Simulation summary

orthorhombic CsPtUSe₃ in Cmcm by r²SCAN+rVV10 => unsigned on-site spin magnetic moment (U, w/ SOC) 1.63 μ_B
Ag2ZnSiS2TeSe in Cm by MACE-MPA-0 (machine-learned potential) => shear modulus (VRH average) 14.63 GPa, polycrystalline Young's modulus (Hill) 39.66 GPa, maximum phonon frequency at Γ (simulation cell) 417.0 cm⁻¹, Ag₂ZnSiS₂Se₂–Ag₂ZnSiS₂Te₂ mixing energy (Fmm2 endmembers as reference) -0.174 meV atom⁻¹, VRH Poisson's ratio 0.355, vL (polycrystal) 3.638 km s⁻¹
rhombohedral YFeInGaN₄ in R3m by r²SCAN => max. atomic moment 3.43 μ_B, μ_0M_s 0.00 T, energy of the lowest non-ferromagnetic order relative to the ferromagnetic state -291 meV per magnetic atom
monoclinic Sr₁₂GdBi₁₀Cu₁₂ScS₃₆ in Pm by r²SCAN => B0 55 GPa
ThB2O5 in Pmn21 by HSE => calculated bandgap 6.0 eV
In on CdSe(0001) by r²SCAN => energy per unit interface area -0.0670 J m-2
tetragonal Y₂Pt₂In in P4/mbm by PBEsol + SOC => Drude plasma energy 3.8 eV, r.m.s. band velocity at the Fermi level 0.40 ×10⁶ m/s, ħω_ln 9.7 meV, α²F(ω)/ω-weighted RMS phonon energy 12 meV, λ⟨ω²⟩ 88 meV², phonon energy ħω where cumulative λ(ω) reaches λ/2 9.3 meV
C18H28Br2 in P-1 by r²SCAN+rVV10 => single-crystal elastic constant C11 24.5 GPa, single-crystal elastic constant C12 10.1 GPa, single-crystal elastic constant C13 11.9 GPa, single-crystal elastic constant C22 14.4 GPa, single-crystal elastic constant C23 6.6 GPa, single-crystal elastic constant C33 26.8 GPa
monoclinic SrGeV₂O₈ in C2/m by r²SCAN => electron effective mass mn* (density of states) 7.9 m₀, conduction band effective density of states Nc at 300 K 5.6e+20 cm^-3, splitting between the lowest and second-lowest conduction bands 0.30 eV, hole effective mass mp* 2.3 m₀, density of states effective mass of holes 2.9 m₀, effective density of states in the valence band at 300 K 1.3e+20 cm^-3
low quartz (silica), Hᵢ-B_{Si} by HSE (remark: B_Si–H_i(-2) is lower with its parts further apart; the host may rearrange around B_Si–H_i(-2)) => metastable trap level Et − Ev (-/2-) 5.94 eV, metastable trap depth Ec − Et (-/2-) 1.84 eV
monoclinic Li₂CuGaF₆ in C2/m by r²SCAN (remark: doubtful: two programs disagree under PBEsol) => lowest ω_opt(Γ) (< 0 if imaginary) 20.42 cm⁻¹
Cs(110) on a BeO(11-20) substrate by r²SCAN+rVV10 => shortest interatomic distance across the interface 3.41 Å, interface dipole barrier 0.42 eV